First-principles data

copper(I) bromide-IV (space group P4/nmm, No. 129) / hybrid DFT (HSE06) / calculated bandgap energy: 2.5 eV; vs expt.: CuBr (F-43m): band gap = 3.08 eV
benzene chromium tricarbonyl (space group P21/m, No. 11), chromium vacancy, chemical potentials set by the host's decomposition products / r²SCAN+rVV10 with HSE06 band edges / ΔH_f (E_F = E_VBM + E_g/2): 1.29 eV
B4 O14 Sr5 Te1 (space group P4/mnc, No. 128) / DFT (r2SCAN) / hole effective mass m_h* in the (001) plane: 8.5 m_e / hole effective mass along c: 1.4 m_e
C2 Cr1 Ta1(110) slab (space group P4/mmm, No. 123), t_film = 8.6 Å / DFT (r2SCAN) (remark: doubtful) / net magnetic moment μ: 0.6 Bohr magnetons per atom
Al6 Ni1 Y1 (space group P4/mmm, No. 123) / DFT (r2SCAN) / ħω_p: 4.39 eV / v_F,rms: 8.75 ×10⁵ m/s / bulk resistivity × electron mean free path: 23.5 ×10⁻¹⁶ Ω m² / ω_p,min: 4.39 eV / maximum plasma frequency: 4.40 eV / ρλ product along the best axis: 21.4 ×10⁻¹⁶ Ω m²
Al4 Ca1 O11 Si2 (space group Cc, No. 9) / r²SCAN shifted to the HSE06 gap / n at 589 nm along the indicatrix axis 3° from the crystallographic c axis: 1.74 / refractive index at 589 nm for light polarized almost perpendicular to the bc plane: 1.76 / RI at 589 nm (along b): 1.76
Ag1 Na3 Pd2 Te4 (space group Pmn21, No. 31) / r²SCAN+rVV10 / mass density: 5.79 g/cm3 / energy above the convex hull of competing phases: 55 meV atom⁻¹ / cohesive energy per atom: 3.17 eV per atom
As1 Hg2 I1 (space group I-42d, No. 122) / HSE06+D3 / net magnetic moment μ: 0.0 Bohr magnetons per atom
Al1 Cu6 Hf1 (space group Pmm2, No. 25) / DFT (r2SCAN) / abs. cross section per particle volume (small sphere in water, 400–700 nm): 14 μm²/μm³ / abs. cross section per particle volume (small sphere in water, 700–1350 nm): 4.6 μm²/μm³
Hf2AlC MAX phase (space group P63/mmc, No. 194) / DFT (r2SCAN) / elastic stiffness constant C11: 308 GPa / elastic stiffness constant C12: 66.3 GPa / elastic stiffness constant C13: 69.7 GPa / elastic stiffness constant C33: 275 GPa / elastic stiffness constant C44: 111 GPa
Ag3 Co1 F6 (space group P21/c, No. 14) / r²SCAN+U / 4d orbital population per Ag atom (occupied states): 9.9 / centroid of the occupied Ag 4d PDOS (E_VBM = 0): -0.89 eV / 3d orbital population per Co atom (occupied states): 6.7 / centroid of the occupied Co 3d PDOS (E_VBM = 0): -5.56 eV / 2p orbital population per F atom (occupied states): 5.7 / centroid of the occupied F 2p PDOS (E_VBM = 0): -4.02 eV
K1 O2 Rb3 (space group C2/m, No. 12) / r²SCAN+rVV10 / VB1–VB2 splitting: 0.00 eV